| compound | space group | theory | remark | result |
|---|---|---|---|---|
| GaSnO(BO₃) | Pnma | r2SCAN meta-GGA | - | Bader volume averaged over Ga sites 6.9 Å^3; Bader volume averaged over Sn sites 23.0 Å^3; Bader volume averaged over B sites 1.6 Å^3; Bader volume averaged over O sites 13.3 Å^3 |
| BaSrCaFeS₆ | P4₂/mmc | HSE06 hybrid DFT | doubtful: it includes the strain energy of another functional's geometry | heat of formation -1.11 eV per atom |